DFT results

Calculations on CdSb2O4 [C2/m] with r2SCAN+rVV10 yield an electron mass within layers of 0.60 m_e, an electron density of states mass of 2.0 m_e, an effective density of conduction states at 300 K of 7.1e+19 per cm³, a distance to the next conduction band of 0.22 eV, a hole mass of 1.2 m_e and a hole mass within layers of 0.82 m_e.

With r2SCAN+rVV10, we obtain for BiSe2 [P1] an electron mass within layers of 0.24 m_e, an electron density of states mass of 0.58 m_e, an effective density of conduction states at 300 K of 1.1e+19 per cm³, a distance to the next conduction band of 0.76 eV, a hole mass of 0.78 m_e and a hole mass within layers of 0.66 m_e.

Calculations on CaAu2GeSe2S2 [C2] with r2SCAN+rVV10 yield an electron mass within layers of 0.26 m_e, an electron density of states mass of 0.33 m_e, an effective density of conduction states at 300 K of 4.8e+18 per cm³, a distance to the next conduction band of 1.33 eV, a hole mass of 0.60 m_e and a hole mass within layers of 0.65 m_e.

With r2SCAN+rVV10, we obtain for TlBr5 [Cm] an electron mass within layers of 2.5 m_e, an electron density of states mass of 3.7 m_e, an effective density of conduction states at 300 K of 1.8e+20 per cm³, a distance to the next conduction band of 0.26 eV, a hole mass of 1.5 m_e and a hole mass within layers of 1.1 m_e.

Calculations on TiSe3 [P21/m] with r2SCAN+rVV10 yield an electron mass within layers of 0.35 m_e, an electron density of states mass of 2.2 m_e, an effective density of conduction states at 300 K of 8.1e+19 per cm³, a distance to the next conduction band of 0.05 eV, a hole mass of 0.72 m_e and a hole mass within layers of 0.49 m_e.

Calculations on AgSbP2S6 [P-1] with r2SCAN+rVV10 yield an electron mass within layers of 0.44 m_e, an electron density of states mass of 0.52 m_e, an effective density of conduction states at 300 K of 9.5e+18 per cm³, a distance to the next conduction band of 0.88 eV, a hole mass of 2.1 m_e and a hole mass within layers of 2.1 m_e.

Calculations on NH4V(HPO3)2 [Cmc21] with r2SCAN+U+rVV10 yield an electron mass within layers of 13 m_e, an electron density of states mass of 19 m_e, an effective density of conduction states at 300 K of 2.1e+21 per cm³, a distance to the next conduction band of its spin of 0.00 eV, a hole mass of 7.7 m_e and a hole mass within layers of 5.3 m_e.

Calculations on C12H8N4O14Pr2 [C2/c] with r2SCAN+rVV10 yield an electron mass within layers of 9.0 m_e, an electron density of states mass of 7.3 m_e, an effective density of conduction states at 300 K of 4.9e+20 per cm³, a distance to the next conduction band of 0.00 eV, a hole mass of 4.2 m_e and a hole mass within layers of 3.2 m_e.